{"compound": "V12IrGe3", "space_group": "Pmmm", "method": "r2SCAN", "3d orbital population per V atom (occupied states)": 4.0, "barycentre of the filled part of the V 3d band referenced to the Fermi energy [eV]": -1.65, "5d orbital population per Ir atom (occupied states)": 7.8, "barycentre of the filled part of the Ir 5d band referenced to the Fermi energy [eV]": -4.08, "4s orbital population per Ge atom (occupied states)": 1.3, "barycentre of the filled part of the Ge 4s band referenced to the Fermi energy [eV]": -9.73}
{"compound": "Li8AuCd3", "space_group": "Cm", "method": "r2SCAN", "5d orbital population per Au atom (occupied states)": 9.9, "barycentre of the filled part of the Au 5d band referenced to the Fermi energy [eV]": -4.41, "4d orbital population per Cd atom (occupied states)": 10, "barycentre of the filled part of the Cd 4d band referenced to the Fermi energy [eV]": -9.02}
{"compound": "Ba3Ga2Sn2", "space_group": "Immm, #71", "method": "r2SCAN", "5s orbital population per Sn atom (occupied states)": 1.5, "barycentre of the filled part of the Sn 5s band referenced to the Fermi energy [eV]": -7.08, "5p orbital population per Sn atom (occupied states)": 3.6, "barycentre of the filled part of the Sn 5p band referenced to the Fermi energy [eV]": -1.71}
{"compound": "Cd2OTe", "space_group": "I-42d", "method": "r2SCAN", "5p orbital population per Te atom (occupied states)": 5.1, "barycentre of the filled part of the Te 5p band referenced to the valence band edge E_v [eV]": -1.74}
{"compound": "YAg2Al3", "space_group": "P6/mmm, #191", "method": "r2SCAN", "4d orbital population per Y atom (occupied states)": 2.1, "barycentre of the filled part of the Y 4d band referenced to the Fermi energy [eV]": -2.48, "4d orbital population per Ag atom (occupied states)": 9.7, "barycentre of the filled part of the Ag 4d band referenced to the Fermi energy [eV]": -6.38, "3p orbital population per Al atom (occupied states)": 2.5, "barycentre of the filled part of the Al 3p band referenced to the Fermi energy [eV]": -3.79}
{"compound": "SmPdIn", "space_group": "P-62m, #189", "method": "r2SCAN", "5p orbital population per In atom (occupied states)": 2.2, "barycentre of the filled part of the In 5p band referenced to the Fermi energy [eV]": -2.21}
{"compound": "Li10N3I", "space_group": "P-6m2, #187", "method": "r2SCAN", "2p orbital population per N atom (occupied states)": 4.9, "barycentre of the filled part of the N 2p band referenced to the valence band edge E_v [eV]": -0.72, "5p orbital population per I atom (occupied states)": 5.6, "barycentre of the filled part of the I 5p band referenced to the valence band edge E_v [eV]": -3.78}
{"compound": "Ba(O2)2", "space_group": "P21/c", "method": "r2SCAN", "5p orbital population per Ba atom (occupied states)": 6.0, "barycentre of the filled part of the Ba 5p band referenced to the valence band edge E_v [eV]": -11.81, "2p orbital population per O atom (occupied states)": 4.2, "barycentre of the filled part of the O 2p band referenced to the valence band edge E_v [eV]": -4.50}
{"compound": "BaCaRhGa", "space_group": "R3m, #160", "method": "r²SCAN+rVV10", "4p orbital population per Ga atom (occupied states)": 2.5, "barycentre of the filled part of the Ga 4p band referenced to the Fermi energy [eV]": -2.55}
{"compound": "Cs2KCa2Cl7", "space_group": "I4/mmm, #139", "method": "r²SCAN+rVV10", "5p orbital population per Cs atom (occupied states)": 6.0, "barycentre of the filled part of the Cs 5p band referenced to the valence band edge E_v [eV]": -5.96, "3p orbital population per K atom (occupied states)": 6.0, "barycentre of the filled part of the K 3p band referenced to the valence band edge E_v [eV]": -11.81, "3p orbital population per Cl atom (occupied states)": 5.8, "barycentre of the filled part of the Cl 3p band referenced to the valence band edge E_v [eV]": -0.93}
{"compound": "Sr8AuBi5", "space_group": "I-4, #82", "method": "r²SCAN+rVV10", "5d orbital population per Au atom (occupied states)": 9.9, "barycentre of the filled part of the Au 5d band referenced to the valence band edge E_v [eV]": -4.09, "6s orbital population per Bi atom (occupied states)": 1.8, "barycentre of the filled part of the Bi 6s band referenced to the valence band edge E_v [eV]": -9.76, "6p orbital population per Bi atom (occupied states)": 4.9, "barycentre of the filled part of the Bi 6p band referenced to the valence band edge E_v [eV]": -1.17}
{"compound": "CsPSeS2", "space_group": "Immm, #71", "method": "r²SCAN+rVV10", "5p orbital population per Cs atom (occupied states)": 6.0, "barycentre of the filled part of the Cs 5p band referenced to the valence band edge E_v [eV]": -7.28, "3p orbital population per P atom (occupied states)": 2.9, "4p orbital population per Se atom (occupied states)": 4.3, "barycentre of the filled part of the Se 4p band referenced to the valence band edge E_v [eV]": -2.40, "3p orbital population per S atom (occupied states)": 4.7}
{"compound": "RbPuH2Br8", "space_group": "P-1, #2", "method": "r²SCAN+rVV10", "4p orbital population per Rb atom (occupied states)": 6.0, "barycentre of the filled part of the Rb 4p band referenced to the valence band edge E_v [eV]": -9.33, "6d orbital population per Pu atom (occupied states)": 2.5, "5f orbital population per Pu atom (occupied states)": 4.9, "barycentre of the filled part of the Pu 5f band referenced to the valence band edge E_v [eV]": -1.37, "1s orbital population per H atom (occupied states)": 0.5}
{"compound": "BaSr2Sn6", "space_group": "P6/mmm, #191", "method": "r2SCAN", "5p orbital population per Ba atom (occupied states)": 6.0, "barycentre of the filled part of the Ba 5p band referenced to the Fermi energy [eV]": -13.93, "5s orbital population per Sn atom (occupied states)": 1.6, "barycentre of the filled part of the Sn 5s band referenced to the Fermi energy [eV]": -7.23, "5p orbital population per Sn atom (occupied states)": 3.1, "barycentre of the filled part of the Sn 5p band referenced to the Fermi energy [eV]": -2.47}
{"compound": "La6Ni2Ge", "space_group": "Immm, #71", "method": "r2SCAN", "4s orbital population per Ge atom (occupied states)": 1.4, "barycentre of the filled part of the Ge 4s band referenced to the Fermi energy [eV]": -7.96, "4p orbital population per Ge atom (occupied states)": 2.9, "barycentre of the filled part of the Ge 4p band referenced to the Fermi energy [eV]": -1.86}
{"compound": "Y3CoIn3Sn2", "space_group": "P-62m, #189", "method": "r2SCAN", "5p orbital population per In atom (occupied states)": 2.2, "barycentre of the filled part of the In 5p band referenced to the Fermi energy [eV]": -3.37, "5s orbital population per Sn atom (occupied states)": 1.3, "barycentre of the filled part of the Sn 5s band referenced to the Fermi energy [eV]": -8.05, "5p orbital population per Sn atom (occupied states)": 3.0, "barycentre of the filled part of the Sn 5p band referenced to the Fermi energy [eV]": -2.82}
{"compound": "LaGaF", "space_group": "R-3m, #166", "method": "r2SCAN", "5d orbital population per La atom (occupied states)": 1.6, "barycentre of the filled part of the La 5d band referenced to the valence band edge E_v [eV]": -2.81, "4f orbital population per La atom (occupied states)": 0.2, "barycentre of the filled part of the La 4f band referenced to the valence band edge E_v [eV]": -2.20, "4s orbital population per Ga atom (occupied states)": 1.0, "barycentre of the filled part of the Ga 4s band referenced to the valence band edge E_v [eV]": -6.27}
{"compound": "LaY2C6", "space_group": "C2/m, #12", "method": "r2SCAN", "2p orbital population per C atom (occupied states)": 3.0, "barycentre of the filled part of the C 2p band referenced to the Fermi energy [eV]": -4.86}
{"compound": "Li4FeW2SbO12", "space_group": "P1", "method": "r²SCAN+U", "3d orbital population per Fe atom (occupied states)": 5.6, "barycentre of the filled part of the Fe 3d band referenced to the valence band edge E_v [eV]": -5.51, "5d orbital population per W atom (occupied states)": 3.0, "barycentre of the filled part of the W 5d band referenced to the valence band edge E_v [eV]": -4.50, "5s orbital population per Sb atom (occupied states)": 0.6, "barycentre of the filled part of the Sb 5s band referenced to the valence band edge E_v [eV]": -8.81}
{"compound": "Sc3In2Te6", "space_group": "C2/m, #12", "method": "r²SCAN+rVV10", "3d orbital population per Sc atom (occupied states)": 1.7, "barycentre of the filled part of the Sc 3d band referenced to the Fermi energy [eV]": -2.29, "5s orbital population per In atom (occupied states)": 1.6, "barycentre of the filled part of the In 5s band referenced to the Fermi energy [eV]": -3.74, "5p orbital population per In atom (occupied states)": 1.3, "5s orbital population per Te atom (occupied states)": 1.7}
{"compound": "La2Au3Si3", "space_group": "Pmmn, #59", "method": "r2SCAN", "3p orbital population per Si atom (occupied states)": 3.1, "barycentre of the filled part of the Si 3p band referenced to the Fermi energy [eV]": -3.29}
{"compound": "Sc5Rh6Sn", "space_group": "Cmmm, #65", "method": "r2SCAN", "5p orbital population per Sn atom (occupied states)": 2.9, "barycentre of the filled part of the Sn 5p band referenced to the Fermi energy [eV]": -4.11}
{"compound": "NiMnFeSe3", "space_group": "P21/m", "method": "r²SCAN+rVV10", "3d orbital population per Ni atom (occupied states)": 8.8, "barycentre of the filled part of the Ni 3d band referenced to the Fermi energy [eV]": -2.18, "3d orbital population per Mn atom (occupied states)": 5.5, "barycentre of the filled part of the Mn 3d band referenced to the Fermi energy [eV]": -3.15, "3d orbital population per Fe atom (occupied states)": 6.5, "barycentre of the filled part of the Fe 3d band referenced to the Fermi energy [eV]": -3.25}
{"compound": "CsCdInTe3", "space_group": "C2/c, #15", "method": "r²SCAN+rVV10", "5p orbital population per In atom (occupied states)": 1.8, "5s orbital population per Te atom (occupied states)": 1.8, "barycentre of the filled part of the Te 5s band referenced to the valence band edge E_v [eV]": -10.30, "5p orbital population per Te atom (occupied states)": 4.8, "barycentre of the filled part of the Te 5p band referenced to the valence band edge E_v [eV]": -1.53}